Calculated properties

1. In6 O12 Te1 (R-3), electron carriers: r2SCAN+SOC absolute Seebeck coefficient S(T = 600 K) at doping level N = 1e+18 cm⁻³ -386 μV/K, absolute Seebeck coefficient S(T = 600 K) at doping level N = 1e+19 cm⁻³ -197 μV/K, absolute Seebeck coefficient S(T = 600 K) at doping level N = 1e+20 cm⁻³ -63 μV/K
2. SnSiSe4 (P-42c), holes: r2SCAN+SOC (remark: The undoped crystal's own electrons and holes change the coefficient by 10 μV/K or more up to 10¹⁸ per cm³ at 600 K and up to 10¹⁹ at 900 K, and the second set's often at heavier doping and lower temperature too. Those values, of which some even have their sign reversed, hang on the gap, and on giving electrons and holes the same relaxation time. r2SCAN usually makes a gap too narrow. HSE06 gives these bands a gap of 1.22 eV) absolute Seebeck coefficient S(T = 600 K) at doping level N = 1e+18 cm⁻³ 645 μV/K, absolute Seebeck coefficient S(T = 600 K) at doping level N = 1e+19 cm⁻³ 551 μV/K, absolute Seebeck coefficient S(T = 600 K) at doping level N = 1e+20 cm⁻³ 354 μV/K, absolute Seebeck coefficient S(T = 600 K) at doping level N = 1e+21 cm⁻³ 158 μV/K
3. H4 Na2 Pt1 (I4/mmm), electron carriers: HSE06+SOC absolute Seebeck coefficient S(T = 600 K) at doping level N = 1e+18 cm⁻³ -506 μV/K, absolute Seebeck coefficient S(T = 600 K) at doping level N = 1e+19 cm⁻³ -310 μV/K, absolute Seebeck coefficient S(T = 600 K) at doping level N = 1e+20 cm⁻³ -133 μV/K
4. C3H8CaNO7P (P21), electron carriers: HSE06+SOC absolute Seebeck coefficient S(T = 600 K) at doping level N = 1e+18 cm⁻³ -715 μV/K, absolute Seebeck coefficient S(T = 600 K) at doping level N = 1e+19 cm⁻³ -517 μV/K, absolute Seebeck coefficient S(T = 600 K) at doping level N = 1e+20 cm⁻³ -319 μV/K, absolute Seebeck coefficient S(T = 600 K) at doping level N = 1e+21 cm⁻³ -128 μV/K
5. Ag2 As1 Au1 S4 (I-4), p-type transport: HSE06+SOC absolute Seebeck coefficient S(T = 600 K) at doping level N = 1e+18 cm⁻³ 711 μV/K, absolute Seebeck coefficient S(T = 600 K) at doping level N = 1e+19 cm⁻³ 515 μV/K, absolute Seebeck coefficient S(T = 600 K) at doping level N = 1e+20 cm⁻³ 331 μV/K, absolute Seebeck coefficient S(T = 600 K) at doping level N = 1e+21 cm⁻³ 165 μV/K
6. Hg1 Na2 Pb1 (F-43m), electron carriers: r2SCAN+SOC (remark: The undoped crystal's own electrons and holes change the coefficient by 10 μV/K or more up to 10²⁰ per cm³ at 300 K, up to 10²¹ at 600 K and up to 10²¹ at 900 K, and the second set's often at heavier doping and lower temperature too. Those values hang on the overlap, and on giving electrons and holes the same relaxation time. r2SCAN can close a real gap. HSE06 gives these bands no gap) absolute Seebeck coefficient S(T = 600 K) at doping level N = 1e+18 cm⁻³ -32 μV/K, absolute Seebeck coefficient S(T = 600 K) at doping level N = 1e+19 cm⁻³ -32 μV/K, absolute Seebeck coefficient S(T = 600 K) at doping level N = 1e+20 cm⁻³ -34 μV/K, absolute Seebeck coefficient S(T = 600 K) at doping level N = 1e+21 cm⁻³ -47 μV/K
7. zinc nickel cyanide (ZnNi(CN)4) (P42/mcm), p-type transport: HSE06+SOC (remark: The holes are so heavy that they may hop rather than move in bands, which the calculation assumes) absolute Seebeck coefficient S(T = 600 K) at doping level N = 1e+18 cm⁻³ 812 μV/K, absolute Seebeck coefficient S(T = 600 K) at doping level N = 1e+19 cm⁻³ 613 μV/K, absolute Seebeck coefficient S(T = 600 K) at doping level N = 1e+20 cm⁻³ 414 μV/K, absolute Seebeck coefficient S(T = 600 K) at doping level N = 1e+21 cm⁻³ 209 μV/K
8. Cs2 F7 Pa1 (C2/c), p-type transport: r2SCAN+SOC (remark: The holes are so heavy that they may hop rather than move in bands, which the calculation assumes) absolute Seebeck coefficient S(T = 600 K) at doping level N = 1e+18 cm⁻³ 792 μV/K, absolute Seebeck coefficient S(T = 600 K) at doping level N = 1e+19 cm⁻³ 593 μV/K, absolute Seebeck coefficient S(T = 600 K) at doping level N = 1e+20 cm⁻³ 394 μV/K, absolute Seebeck coefficient S(T = 600 K) at doping level N = 1e+21 cm⁻³ 193 μV/K
9. Al1 Ir1 Ti1 Zn1 (F-43m), p-type transport: r2SCAN+SOC (remark: The undoped crystal's own electrons and holes change the coefficient by 10 μV/K or more up to 10¹⁹ per cm³ at 600 K and up to 10²⁰ at 900 K, and the second set's often at heavier doping and lower temperature too. Those values hang on the gap, and on giving electrons and holes the same relaxation time. HSE06 gives these bands a gap of 0.71 eV) absolute Seebeck coefficient S(T = 600 K) at doping level N = 1e+18 cm⁻³ 125 μV/K, absolute Seebeck coefficient S(T = 600 K) at doping level N = 1e+19 cm⁻³ 313 μV/K, absolute Seebeck coefficient S(T = 600 K) at doping level N = 1e+20 cm⁻³ 335 μV/K, absolute Seebeck coefficient S(T = 600 K) at doping level N = 1e+21 cm⁻³ 179 μV/K
10. LuAl3C3 (P63/mmc), holes: HSE06+SOC absolute Seebeck coefficient S(T = 600 K) at doping level N = 1e+18 cm⁻³ 495 μV/K, absolute Seebeck coefficient S(T = 600 K) at doping level N = 1e+19 cm⁻³ 303 μV/K, absolute Seebeck coefficient S(T = 600 K) at doping level N = 1e+20 cm⁻³ 128 μV/K
11. Ba3MoO6 (P21/c), electrons: HSE06+SOC absolute Seebeck coefficient S(T = 600 K) at doping level N = 1e+18 cm⁻³ -656 μV/K, absolute Seebeck coefficient S(T = 600 K) at doping level N = 1e+19 cm⁻³ -459 μV/K, absolute Seebeck coefficient S(T = 600 K) at doping level N = 1e+20 cm⁻³ -269 μV/K, absolute Seebeck coefficient S(T = 600 K) at doping level N = 1e+21 cm⁻³ -105 μV/K
12. Y2Zr8O19 (P-4m2), electrons: r2SCAN+SOC absolute Seebeck coefficient S(T = 600 K) at doping level N = 1e+18 cm⁻³ -504 μV/K, absolute Seebeck coefficient S(T = 600 K) at doping level N = 1e+19 cm⁻³ -306 μV/K, absolute Seebeck coefficient S(T = 600 K) at doping level N = 1e+20 cm⁻³ -118 μV/K
13. Ag2 Ba2 Hf1 Se5 (C2/m), p-type transport: r2SCAN+SOC (remark: The undoped crystal's own electrons and holes change the coefficient by 10 μV/K or more up to 10¹⁸ per cm³ at 600 K and up to 10¹⁹ at 900 K, and the second set's often at heavier doping and lower temperature too. Those values, of which some even have their sign reversed, hang on the gap, and on giving electrons and holes the same relaxation time. r2SCAN usually makes a gap too narrow. HSE06 gives these bands a gap of 0.85 eV) absolute Seebeck coefficient S(T = 600 K) at doping level N = 1e+18 cm⁻³ 294 μV/K, absolute Seebeck coefficient S(T = 600 K) at doping level N = 1e+19 cm⁻³ 302 μV/K, absolute Seebeck coefficient S(T = 600 K) at doping level N = 1e+20 cm⁻³ 137 μV/K, absolute Seebeck coefficient S(T = 600 K) at doping level N = 1e+21 cm⁻³ 60 μV/K
14. spinel titanium disulphide, p-type transport: r2SCAN+SOC (remark: The undoped crystal's own electrons and holes change the coefficient by 10 μV/K or more up to 10¹⁹ per cm³ at 300 K, up to 10²⁰ at 600 K and up to 10²⁰ at 900 K, and the second set's often at heavier doping and lower temperature too. Those values, of which some even have their sign reversed, hang on the gap, and on giving electrons and holes the same relaxation time. r2SCAN usually makes a gap too narrow. HSE06 gives these bands a gap of 0.23 eV) absolute Seebeck coefficient S(T = 600 K) at doping level N = 1e+18 cm⁻³ 0 μV/K, absolute Seebeck coefficient S(T = 600 K) at doping level N = 1e+19 cm⁻³ 13 μV/K, absolute Seebeck coefficient S(T = 600 K) at doping level N = 1e+20 cm⁻³ 109 μV/K, absolute Seebeck coefficient S(T = 600 K) at doping level N = 1e+21 cm⁻³ 105 μV/K
15. Cs3Mg2Cl7 (I4/mmm), electrons: r2SCAN+SOC absolute Seebeck coefficient S(T = 600 K) at doping level N = 1e+18 cm⁻³ -488 μV/K, absolute Seebeck coefficient S(T = 600 K) at doping level N = 1e+19 cm⁻³ -292 μV/K, absolute Seebeck coefficient S(T = 600 K) at doping level N = 1e+20 cm⁻³ -119 μV/K
16. Nb1 Rh2 Sb2 Y1 (Pmn21), electron carriers: r2SCAN+SOC (remark: The undoped crystal's own electrons and holes change the coefficient by 10 μV/K or more up to 10¹⁸ per cm³ at 600 K and up to 10¹⁹ at 900 K, and the second set's often at heavier doping and lower temperature too. Those values hang on the gap, and on giving electrons and holes the same relaxation time. HSE06 gives these bands a gap of 1.07 eV) absolute Seebeck coefficient S(T = 600 K) at doping level N = 1e+18 cm⁻³ -612 μV/K, absolute Seebeck coefficient S(T = 600 K) at doping level N = 1e+19 cm⁻³ -430 μV/K, absolute Seebeck coefficient S(T = 600 K) at doping level N = 1e+20 cm⁻³ -241 μV/K, absolute Seebeck coefficient S(T = 600 K) at doping level N = 1e+21 cm⁻³ -86 μV/K
17. chalcopyrite AgAlS2 (I-42d), electrons: r2SCAN+SOC absolute Seebeck coefficient S(T = 600 K) at doping level N = 1e+18 cm⁻³ -404 μV/K, absolute Seebeck coefficient S(T = 600 K) at doping level N = 1e+19 cm⁻³ -214 μV/K, absolute Seebeck coefficient S(T = 600 K) at doping level N = 1e+20 cm⁻³ -71 μV/K
18. chalcopyrite MgGeSb2, p-type transport: r2SCAN+SOC (remark: The undoped crystal's own electrons and holes change the coefficient by 10 μV/K or more up to 10¹⁸ per cm³ at 600 K and up to 10¹⁹ at 900 K, and the second set's often at heavier doping and lower temperature too. Those values hang on the gap, and on giving electrons and holes the same relaxation time. r2SCAN usually makes a gap too narrow. HSE06 gives these bands a gap of 0.87 eV) absolute Seebeck coefficient S(T = 600 K) at doping level N = 1e+18 cm⁻³ 474 μV/K, absolute Seebeck coefficient S(T = 600 K) at doping level N = 1e+19 cm⁻³ 298 μV/K, absolute Seebeck coefficient S(T = 600 K) at doping level N = 1e+20 cm⁻³ 152 μV/K, absolute Seebeck coefficient S(T = 600 K) at doping level N = 1e+21 cm⁻³ 55 μV/K
19. Ag2AlBSe4 (I-4), electrons: r2SCAN+SOC absolute Seebeck coefficient S(T = 600 K) at doping level N = 1e+18 cm⁻³ -352 μV/K, absolute Seebeck coefficient S(T = 600 K) at doping level N = 1e+19 cm⁻³ -168 μV/K, absolute Seebeck coefficient S(T = 600 K) at doping level N = 1e+20 cm⁻³ -52 μV/K
20. Ba2 Bi1 In1 S5 (Cmc21), p-type transport: HSE06+SOC absolute Seebeck coefficient S(T = 600 K) at doping level N = 1e+18 cm⁻³ 645 μV/K, absolute Seebeck coefficient S(T = 600 K) at doping level N = 1e+19 cm⁻³ 447 μV/K, absolute Seebeck coefficient S(T = 600 K) at doping level N = 1e+20 cm⁻³ 254 μV/K, absolute Seebeck coefficient S(T = 600 K) at doping level N = 1e+21 cm⁻³ 77 μV/K
21. rock-salt terbium monoantimonide, electron carriers: HSE06 hybrid DFT absolute Seebeck coefficient S(T = 600 K) at doping level N = 1e+18 cm⁻³ -8 μV/K, absolute Seebeck coefficient S(T = 600 K) at doping level N = 1e+19 cm⁻³ -8 μV/K, absolute Seebeck coefficient S(T = 600 K) at doping level N = 1e+20 cm⁻³ -9 μV/K, absolute Seebeck coefficient S(T = 600 K) at doping level N = 1e+21 cm⁻³ -16 μV/K
22. Ba2 Ca2 O1 P2 (I4/mmm), electron carriers: r2SCAN+SOC (remark: The undoped crystal's own electrons and holes change the coefficient by 10 μV/K or more up to 10¹⁸ per cm³ at 900 K, and the second set's often at heavier doping and lower temperature too. Those values hang on the gap, and on giving electrons and holes the same relaxation time. r2SCAN usually makes a gap too narrow. HSE06 gives these bands a gap of 1.09 eV) absolute Seebeck coefficient S(T = 600 K) at doping level N = 1e+18 cm⁻³ -455 μV/K, absolute Seebeck coefficient S(T = 600 K) at doping level N = 1e+19 cm⁻³ -263 μV/K, absolute Seebeck coefficient S(T = 600 K) at doping level N = 1e+20 cm⁻³ -106 μV/K
23. CsCl-type TlI (Pm-3m), electrons: HSE06+SOC absolute Seebeck coefficient S(T = 600 K) at doping level N = 1e+18 cm⁻³ -413 μV/K, absolute Seebeck coefficient S(T = 600 K) at doping level N = 1e+19 cm⁻³ -222 μV/K, absolute Seebeck coefficient S(T = 600 K) at doping level N = 1e+20 cm⁻³ -77 μV/K
24. C4H10CaN2O10 (C2/c), electron carriers: r2SCAN+SOC (remark: The electrons are so heavy that they may hop rather than move in bands, which the calculation assumes) absolute Seebeck coefficient S(T = 600 K) at doping level N = 1e+18 cm⁻³ -755 μV/K, absolute Seebeck coefficient S(T = 600 K) at doping level N = 1e+19 cm⁻³ -557 μV/K, absolute Seebeck coefficient S(T = 600 K) at doping level N = 1e+20 cm⁻³ -358 μV/K, absolute Seebeck coefficient S(T = 600 K) at doping level N = 1e+21 cm⁻³ -158 μV/K